Simulation summary

r²SCAN predicts that SrPdGa2 (R-3m, no. 166) has a volume magnetization μ0M of 0.079 T and an electron spin polarisation at εF of 28 %.
r²SCAN predicts that Zr2ZnGe2 (C2/m) has a real dielectric function ε1(633 nm) of 5.2 and a dielectric loss factor ε″ at 633 nm wavelength of 21.
r²SCAN gives Y2Ni15Ru2 (R-3m, no. 166) an Y 4d PDOS per atom integrated over occupied states of 2.2, a normalized first moment of the occupied Y 4d projected density of states about EF of -2.79 eV, a Ni 3d PDOS per atom integrated over occupied states of 8.8, a normalized first moment of the occupied Ni 3d projected density of states about EF of -2.18 eV, a Ru 4d PDOS per atom integrated over occupied states of 7.4 and a normalized first moment of the occupied Ru 4d projected density of states about EF of -3.03 eV.
r²SCAN+rVV10 predicts that ThN (100) [Fm-3m]/SrGd2O4 (001) [Pnma] has a smallest cross-interface atomic separation of 2.39 Å and an interface dipole (ID) of 0.73 eV.
PBEsol+SOC gives Ca2MnSbO6 (C2/m) (+3.6% shear strain between [001] and [010]) (remark: not the ground state) a net spin moment of 0.40 μB/atom.
HISS+SOC gives a sheet of HfPt2S2Se4 (C2/m) (1 layer) a calculated minimum direct band gap of 2.353 eV and a reciprocal of the direction-averaged inverse hole effective mass of 0.490 mₑ.
r²SCAN gives Ca2PdCu3Sb4 (P-4m2, no. 115) a Sb 5p PDOS per atom integrated over occupied states of 4.0 and a normalized first moment of the occupied Sb 5p projected density of states about EF of -3.41 eV.
PBEsol gives ZrFeSi (Pnma) a B0 of 185 GPa.
r²SCAN predicts that Y4Ru3In (P4/mmm, no. 123) has a real dielectric function ε1(633 nm) of -2.7 and a dielectric loss factor ε″ at 633 nm wavelength of 13.
r²SCAN+rVV10 gives amorphous Al39Si31Hf21Zr9 oxynitride with 44% N (remark: a learned potential made the glass) a minimum thermal conductivity at 300 K (Cahill-Pohl model) of 1.2 W m⁻¹ K⁻¹, a high-T Cahill-Watson-Pohl minimum thermal conductivity of 1.5 W m⁻¹ K⁻¹, a vL of 6.55 km/s and a transverse sound velocity of 3.61 km/s.
r²SCAN+rVV10 gives Cu2(OH)3Cl (P21/m, no. 11) a b-axis hole effective mass of 1.6 mₑ, a hole effective mass mh* at 9° to the [101] axis of 12 mₑ and a hole effective mass mh* at 8° to the [10−1] axis of 22 mₑ.
r²SCAN+U shifted to the HSE06 gap gives RbMnHP3O10 (C2/c, no. 15) a calculated offset of the absorption onset above the band gap of 0.41 eV, a threshold energy for direct absorption of 10 per micrometer of 6.50 eV, an α_dir(589 nm) of 0.00 per μm and a η_max of an ideal 0.5 μm thick solar cell (direct transitions only) of 4.4 %.
r²SCAN gives ScZrAl (I4mm) a CIELAB lightness of 79, a redness (a*) of -5, a yellowness (b*) of 8 and a CIELAB chroma C* of 10.
HSE12 gives MgGa2GeN4 (Pmm2, no. 25) (constrained to the MgGa2SnN4 lattice) a calculated electronic band gap of 2.19 eV.
HSE06 predicts that LiAlO2 (R-3m) has a calculated electronic band gap of 5.66 eV.
r²SCAN predicts that IrAgB (Fdd2, no. 43) has a DOS at EF of 0.17 per eV per atom.
r²SCAN gives Sr3SeO6 (P21/c, no. 14) a CBM effective mass of 0.82 mₑ.
r²SCAN predicts that SmPtAl (Pnma, no. 62) has a ħω_p of 3.3 eV, a root-mean-square Fermi velocity of 0.38 ×10⁶ m/s, a D(EF) including both spins of 0.60 per eV per atom, a λe-ph of 0.55, a transport EPC parameter of 0.54 and a λtr-weighted median phonon energy of 11 meV.
r²SCAN+rVV10 gives P63/mmc ZrNi3(10-11) on I41/a CaMoO4(101) (remark: this method failed a lab check: work of separation) a work of separation per unit area of 1.92 J/m².
r²SCAN predicts that Ca2MnNi4Ge3 (P-4m2) has a Ge 4p PDOS per atom integrated over occupied states of 3.5 and a normalized first moment of the occupied Ge 4p projected density of states about EF of -3.30 eV.
r²SCAN gives Pt incorporated on the Fe sublattice (Pt_{Fe}) in Nb2FeRh9 (P4/mmm, no. 123) (substitution level 1/4) a mean density of states in a window of roughly ±0.4 eV centred on EF of 0.744 states/eV per atom, a spin polarization ratio near the Fermi energy of 2.51 %, a total magnetization of the cell of 11.94 Bohr magnetons and a highest spin moment of any atom of 3.375 Bohr magnetons.
r²SCAN gives Ta4PtC2 (Cmcm, no. 63) an unscreened Drude plasma energy of 3.40 eV, a minimum Drude plasma frequency over polarization directions of 2.35 eV, a lowest bulk plasmon energy of 21.88 eV, a solar absorptance αs (opaque) of 41 %, a daylight transmittance of a 10 nm film of 23 % and a hyperbolic bandwidth of 0.00 eV.
r²SCAN+rVV10 gives C29H29NO8S2 (P1, no. 1) a single-crystal elastic constant C44 of 4.9 GPa, a single-crystal elastic constant C55 of 3.9 GPa, a single-crystal elastic constant C66 of 1.7 GPa, a single-crystal elastic constant C14 of 0.3 GPa, a single-crystal elastic constant C15 of 0.3 GPa and a single-crystal elastic constant C16 of 0.9 GPa.
r²SCAN gives InS (I4/mmm) an incompressibility of 66 GPa.
r²SCAN gives Ca2Al3 (Fdd2, no. 43) a small-sphere absorption in water over the 400–700 nm range of 19 μm²/μm³ and a small-sphere absorption in water over the 700–1350 nm range of 4.1 μm²/μm³.
r²SCAN gives the Mössbauer signal from 151Eu nuclei in KEuVO4 (Cmcm, no. 63) an isomer shift at Eu nuclei (EuF3 standard) of -10.8 mm/s, a Eu quadrupole interaction eQV_zz of 19.10 mm/s, a Vzz(Eu) of 15.2 ×10²¹ V/m² and an EFG asymmetry (Eu) of 0.18.
LDA gives a neutral vacancy on the La sublattice (V_{La}) in LaFeSi3 (I4mm, no. 107) (25-atom supercell) (remark: doubtful: the average over energy may be far from the value at the Fermi level itself, and can even change the other way) a mean density of states in a window of roughly ±0.4 eV centred on EF of 0.581 states/eV per atom.
r²SCAN gives interstitial C adjacent to substitutional Au (C_{i}–Au_{Si}) in Si-I (remark: Au_Si–C_i can rearrange into a lower defect) an E_bind for (Au_{Si}–C_{i}) (q = 0) formed from Au_{Si} (q = 0) + C_{i} (q = 0) (energy released on pairing) of 1.43 eV and an E_bind for (Au_{Si}–C_{i}) (q = -2) formed from Au_{Si} (q = -1) + C_{i} (q = -1) (energy released on pairing) of 1.41 eV.
r²SCAN predicts that RbSb(SO4)F2 (Pna21, no. 33) has a ΔE_hull of 0.0 meV atom⁻¹, a cohesive energy Ec of 4.16 eV atom⁻¹, a theoretical density of 3.90 g/cm^3 and a formation energy E_f calculated with spin–orbit coupling (SOC) of -2.007 eV atom⁻¹.
r²SCAN predicts that RuSiP3O11 (R-3c, no. 167) (at T = 600 K) has a lattice thermal conductivity κL of 2.8 W m⁻¹ K⁻¹, a κ_lat without phonon-isotope scattering of 2.8 W m⁻¹ K⁻¹, a lattice thermal conductivity at a crystallite size of 100 nm of 2.3 W m⁻¹ K⁻¹, a lattice thermal diffusivity (D_lat) of 0.98 mm²/s, a CV of 2.86 MJ/(m³ K) and a heat-capacity-weighted mean anharmonic linewidth relative to frequency (%) of 3.1.
r²SCAN gives the (331) facet of La2Hf2O7 pyrochlore (remark: may be polar) a surface formation energy of 1.42 J/m².
r²SCAN predicts that BiAl(BO3)2 (C2, no. 5) has a self-trapped electron level depth of 2.25 eV and an energy gain on self-trapping of an excess electron of 0.83 eV.